First-principles data

formula & symmetry & theory & enthalpy of formation [eV atom⁻¹] & experiment \\
\hline
Hf3Sn & Pm-3m & r2SCAN meta-GGA & -0.3 & - \\
double perovskite Ba2HoNbO6 & - & r2SCAN meta-GGA & -3.4 & - \\
natrolite (Na2Al2Si3O10·2H2O) & - & r2SCAN meta-GGA & -2.5 & formation enthalpy -5728 kJ/mol for Na2Al2Si3O10(H2O)2 (natrolite, 298 K) \\
Na3TcO2N2 & Fmm2, orthorhombic & r2SCAN+rVV10 & -1.1 & - \\
LiPdCrF6 & P-31c & DFT (PBE) & -2.2 & - \\
tin oxide SnO & P21/c, monoclinic & optB86b-vdW & -1.4 & SnO (P4/nmm): formation enthalpy -67.7 kcal/mol (291 K) \\
potassium lithium lanthanum fluoride KLi2LaF6 & Fm-3m, cubic & HSE06 hybrid DFT & -3.4 & - \\
Ca2C2NCl & P21/m, monoclinic & r2SCAN meta-GGA & -1.1 & - \\